We ran hybrid DFT (HSE06) on substitutional magnesium on the scandium site in bixbyite Sc2O3 (remark: shallow levels aren't counted) and found that its minimum stable defect charge q is -1 e.